Simulation summary

At the a model fitted to full electron-phonon transport (PBEsol, on bands fitted to HSE06's) level, Rb2O2 [Immm] shows an optimal orientation-averaged n-type S²σ from a model fitted to full e-ph matrix elements of 2.4 μW/(cm K²). According to a model fitted to full electron-phonon transport (PBEsol, on bands fitted to HSE06's, with spin-orbit coupling), CuCdZnAlTe4 [I-4] has an optimal orientation-averaged n-type S²σ from a model fitted to full e-ph matrix elements of 10 μW/(cm K²). According to a model fitted to full electron-phonon transport (PBEsol, on bands fitted to HSE06's, with spin-orbit coupling), CdAl3As3Se [R3m] (carriers: electrons) has an optimal orientation-averaged n-type S²σ from a model fitted to full e-ph matrix elements of 10 μW/(cm K²).